HSE06 hybrid DFT run on C1 N1 Ti1 V1 (R3m) finished: unit-cell volume (hexagonal axes, Z = 3) = 108.6 Å³
r2SCAN meta-GGA run on Ca1 Sr2 Zn2 (I4/mmm) finished: unit-cell volume = 319.7 Å³, number of formula units Z = 2
r2SCAN meta-GGA run on Cd3 Cs2 S8 Zr2 (P-1) finished: unit-cell volume (15 atoms) = 448.7 Å³
DFT (PBE) run on ω-niobium finished: unit-cell volume = 55.24 Å³, number of atoms in the cell = 3
r2SCAN meta-GGA run on Cs2 S4 Sr1 Zn2 (C2/m) finished: unit-cell volume = 507.2 Å³, number of formula units Z = 2
PET-OMat-S (machine-learned potential) run on Ru1 W2 (P-3m1) finished: unit-cell volume = 46.66 Å³, number of formula units Z = 1
DFT (PBE) run on Li2NbAsO6 (R3) finished: unit-cell volume (hexagonal axes) = 320.5 Å³, number of atoms in the cell = 30
PET-MAD-S 1.6 (machine-learned potential) run on Al2 Ga2 Ru1 Sc3 Zn1 (Amm2) finished: unit-cell volume = 312.0 Å³, number of formula units Z = 2
DFT (PBE) run on matlockite-type BaFI finished: unit-cell volume (Z = 2) = 180.9 Å³
DFT (PBE) run on Au1 Cr1 S2 (P-3m1) finished: unit-cell volume = 69.34 Å³, number of atoms in the cell = 4
r2SCAN meta-GGA run on Sn3 Y1 (I4/mmm) finished: unit-cell volume (Z = 8) = 852.3 Å³
DFT (PBEsol) run on Al3 C5 Zr3 (P6₃/mmc) finished: unit-cell volume (Z = 2) = 264.3 Å³
r2SCAN meta-GGA run on BaAlGaSn2 (I-4m2) finished: unit-cell volume = 281.2 Å³, number of atoms in the cell = 10
PET-OMat-S (machine-learned potential) run on Na3CrH6 (C2/m) finished: unit-cell volume = 230.8 Å³, number of atoms in the cell = 20
HSE06 hybrid DFT run on InAl3P3Sb (P3m1) finished: unit-cell volume = 190.5 Å³, number of formula units Z = 1
optB86b-vdW run on C15 CsBi₂ finished: unit-cell volume = 907.7 Å³, number of formula units Z = 8
r²SCAN+rVV10 run on MgSn3As2Br2 (P-3m1) finished: unit-cell volume (Z = 10) = 2094 Å³
r²SCANh run on Mg1 P4 Si2 Zn1 (I-4) finished: unit-cell volume = 317.8 Å³, number of formula units Z = 2
SevenNet-0 (machine-learned potential) run on BaCaOS (P63mc) finished: unit-cell volume = 211.7 Å³, number of formula units Z = 2, volume per atom = 26.46 Å³
DFT (PBE) run on KTi4O8 (I4/m) finished: unit-cell volume = 311.7 Å³, number of atoms in the cell = 26
DFT-LDA run on B2 Co1 Fe2 Ni1 (Fmm2) finished: unit-cell volume = 197.6 Å³, number of atoms in the cell = 24
DFT (PBE) run on Ge1 Pb2 (Fm-3m) finished: unit-cell volume = 374.3 Å³, number of atoms in the cell = 12, volume per atom = 31.19 Å³
DFT (PBEsol) run on Ge2 Ir1 Ni1 Si2 Zr4 (Cm) finished: unit-cell volume (20 atoms) = 331.0 Å³
DFT-LDA run on beta-oxygen finished: unit-cell volume (hexagonal axes) = 84.02 Å³, number of atoms in the cell = 6
r2SCAN meta-GGA run on Lu1 Mg3 (R-3m) finished: unit-cell volume (hexagonal axes, Z = 9) = 868.7 Å³, volume per atom = 24.13 Å³
DFT (PBEsol) run on Mn3 Ni1 O1 (P4/mmm) finished: unit-cell volume = 53.61 Å³, number of atoms in the cell = 5
PET-OMat-S (machine-learned potential) run on Co4GeSi3 (R3) finished: unit-cell volume (hexagonal axes, 24 atoms) = 270.2 Å³
r²SCAN+rVV10 run on Ag2 Mg1 S4 Sn1 (I-4) finished: unit-cell volume (16 atoms) = 376.8 Å³
r2SCAN meta-GGA run on Rh5 Ta4 Zn1 (P4/mmm) finished: unit-cell volume (Z = 1) = 151.8 Å³, volume per atom = 15.18 Å³
DFT (PBE) run on MgZnO2 (P3m1) finished: unit-cell volume = 147.2 Å³, number of atoms in the cell = 12
DFT (PBEsol) run on F1 S1 Sr1 (C2/m) finished: unit-cell volume (Z = 4) = 227.4 Å³, volume per atom = 18.95 Å³
MACE-MPA-0 (machine-learned potential) run on Cd1 Mg1 O4 Pb2 (Pm) finished: unit-cell volume = 158.2 Å³, number of formula units Z = 1